Simulation summary

Task: estimate the DFT (LDA) result for trigonal Hf₄TaSe₈Te₂ in P3m1.
Answer: electronic density of states near the Fermi level (within about 0.4 eV) 0.299 states/eV per atom

Task: estimate the DFT-r2SCAN result for monoclinic Mg₂FeRuAs₂ in C2/m.
Answer: d(log moment)/d(log volume) 0.61 and bulk modulus 99.1 GPa